DFT results

r2SCAN run on NpO(SO4) (space group C2/c, monoclinic) finished: formation energy relative to the convex hull = 0.0 meV atom⁻¹, cohesive energy = 5.45 eV/atom, D_calc = 5.18 g/cm³, ΔHf (incl. SOC) = -2.370 eV/atom
r2SCAN+U run on Cs2BiPuO6 (space group Fm-3m, cubic) finished: formation energy relative to the convex hull = 62 meV atom⁻¹, D_calc = 7.88 g/cm³
r2SCAN run on lithium orthotellurate (Li6TeO6) (space group R-3, rhombohedral) finished: formation energy relative to the convex hull = 0.0 meV atom⁻¹, cohesive energy = 4.17 eV/atom, D_calc = 3.52 g/cm³, ΔHf (incl. SOC) = -1.956 eV/atom
r2SCAN+rVV10 run on Tl3UGe2Se6 (space group C2/m, monoclinic) finished: formation energy relative to the convex hull = 29 meV atom⁻¹, cohesive energy = 3.78 eV/atom, D_calc = 7.45 g/cm³, ΔHf (incl. SOC) = -0.634 eV/atom
r2SCAN run on ScNbN2 (space group P6_3/mmc, hexagonal) finished: formation energy relative to the convex hull = 0.0 meV atom⁻¹, cohesive energy = 6.88 eV/atom, D_calc = 6.38 g/cm³
r2SCAN run on BaF4 (space group P2_1/m, monoclinic) finished: formation energy relative to the convex hull = 12 meV atom⁻¹, cohesive energy = 3.63 eV/atom, D_calc = 5.04 g/cm³
r2SCAN+U run on Ag6NiF8 (space group R-3) finished: formation energy relative to the convex hull = 16 meV atom⁻¹, D_calc = 6.98 g/cm³
r2SCAN run on Ag4ZnF6 (space group P4/mnc) finished: formation energy relative to the convex hull = 54 meV atom⁻¹, cohesive energy = 3.16 eV/atom, D_calc = 6.66 g/cm³
r2SCAN+rVV10 run on C8H14INO2Si (space group P2_1, monoclinic) finished: formation energy relative to the convex hull = 242 meV atom⁻¹, cohesive energy = 4.44 eV/atom, D_calc = 1.88 g/cm³, ΔHf (incl. SOC) = -0.326 eV/atom
r2SCAN+rVV10 run on FrRbTe2 (space group Pnma, orthorhombic) finished: formation energy relative to the convex hull = 42 meV atom⁻¹, D_calc = 4.60 g/cm³, ΔHf (incl. SOC) = -0.989 eV/atom
r2SCAN+U run on Tl2CdCoF6 (space group P2/m, monoclinic) finished: formation energy relative to the convex hull = 4 meV atom⁻¹, D_calc = 7.39 g/cm³, ΔHf (incl. SOC) = -2.196 eV/atom
r2SCAN+rVV10 run on W3MoSe2S6 (space group P-6m2) finished: formation energy relative to the convex hull = 26 meV atom⁻¹, cohesive energy = 5.44 eV/atom, D_calc = 7.38 g/cm³, ΔHf (incl. SOC) = -0.831 eV/atom
r2SCAN+U run on Rb2Pu2O7 (space group P2_1/c, monoclinic) finished: formation energy relative to the convex hull = 17 meV atom⁻¹, D_calc = 6.73 g/cm³
r2SCAN+rVV10 run on Cs2HgAlBr5 (space group I4mm) finished: formation energy relative to the convex hull = 44 meV atom⁻¹, cohesive energy = 3.00 eV/atom, D_calc = 4.89 g/cm³, ΔHf (incl. SOC) = -1.491 eV/atom
r2SCAN run on Nb-1212 (Sr2GdCu2NbO8) (space group I4/mcm, tetragonal) finished: formation energy relative to the convex hull = 2 meV atom⁻¹, cohesive energy = 5.79 eV/atom, D_calc = 6.52 g/cm³
r2SCAN run on beta-La2WO6 (space group P2_12_12_1, orthorhombic) finished: formation energy relative to the convex hull = 7 meV atom⁻¹, cohesive energy = 6.92 eV/atom, D_calc = 7.40 g/cm³, ΔHf (incl. SOC) = -3.261 eV/atom [experimental value: La2WO6 (phase not stated): formation enthalpy -2807 kJ/mol, or -3.233 eV/atom]
r2SCAN+rVV10 run on SrPb2O2Br2 (space group C2/m, monoclinic) finished: formation energy relative to the convex hull = 21 meV atom⁻¹, cohesive energy = 4.17 eV/atom, D_calc = 6.51 g/cm³, ΔHf (incl. SOC) = -1.695 eV/atom
r2SCAN run on CsK2MgF5 (space group Immm) finished: formation energy relative to the convex hull = 5 meV atom⁻¹, cohesive energy = 4.22 eV/atom, D_calc = 3.55 g/cm³
r2SCAN+U run on Li4Mn3V(PO4)4 (space group Pm, monoclinic) finished: formation energy relative to the convex hull = 4 meV atom⁻¹, D_calc = 3.46 g/cm³
r2SCAN run on BaC2O4·H2O (space group C2/m, monoclinic) finished: formation energy relative to the convex hull = 46 meV atom⁻¹, cohesive energy = 5.31 eV/atom, D_calc = 3.45 g/cm³
r2SCAN run on Rb3BaMg2F9 (space group P-3m1, trigonal) finished: formation energy relative to the convex hull = 60 meV atom⁻¹, cohesive energy = 4.57 eV/atom, D_calc = 4.09 g/cm³
r2SCAN run on BaHoIO6 (space group P312, trigonal) (remark: 4f levels left out) finished: formation energy relative to the convex hull = 0.0 meV atom⁻¹, D_calc = 5.78 g/cm³, ΔHf (incl. SOC) = -2.079 eV/atom
r2SCAN+rVV10 run on CsBaVS4 (space group P2_1/m, monoclinic) finished: formation energy relative to the convex hull = 10 meV atom⁻¹, cohesive energy = 4.55 eV/atom, D_calc = 3.62 g/cm³
r2SCAN+rVV10 run on Rb3BiPu3Se8 (space group C2/m) finished: formation energy relative to the convex hull = 11 meV atom⁻¹, cohesive energy = 4.05 eV/atom, D_calc = 6.10 g/cm³, ΔHf (incl. SOC) = -1.510 eV/atom
r2SCAN+rVV10 run on BaZnOTe (space group P63mc) finished: formation energy relative to the convex hull = 34 meV atom⁻¹, cohesive energy = 4.17 eV/atom, D_calc = 5.65 g/cm³, ΔHf (incl. SOC) = -1.851 eV/atom
r2SCAN+U run on Na3CrSiO4(CO3) (space group P2_1/m, monoclinic) finished: formation energy relative to the convex hull = 16 meV atom⁻¹, D_calc = 3.05 g/cm³
r2SCAN+rVV10 run on Tl2SbOF5 (space group I4mm, tetragonal) finished: formation energy relative to the convex hull = 51 meV atom⁻¹, cohesive energy = 3.77 eV/atom, D_calc = 6.71 g/cm³, ΔHf (incl. SOC) = -2.076 eV/atom
r2SCAN run on RbAg5S3 (space group P-62c, hexagonal) finished: formation energy relative to the convex hull = 0.0 meV atom⁻¹, cohesive energy = 3.06 eV/atom, D_calc = 5.64 g/cm³
r2SCAN+rVV10 run on Rb3Na2AuSb2 (space group R-3m) finished: formation energy relative to the convex hull = 0.0 meV atom⁻¹, cohesive energy = 2.35 eV/atom, D_calc = 4.60 g/cm³, ΔHf (incl. SOC) = -0.575 eV/atom
r2SCAN run on PuHfF7 (space group P2_1, monoclinic) finished: formation energy relative to the convex hull = 43 meV atom⁻¹, cohesive energy = 5.84 eV/atom, D_calc = 6.13 g/cm³, ΔHf (incl. SOC) = -4.068 eV/atom
r2SCAN+rVV10 run on Cs4As2O5 (space group Cm, monoclinic) finished: formation energy relative to the convex hull = 46 meV atom⁻¹, cohesive energy = 3.87 eV/atom, D_calc = 4.71 g/cm³
r2SCAN run on RaSrMgWO6 (space group F-43m, cubic) finished: formation energy relative to the convex hull = 23 meV atom⁻¹, cohesive energy = 5.94 eV/atom, D_calc = 7.75 g/cm³, ΔHf (incl. SOC) = -2.935 eV/atom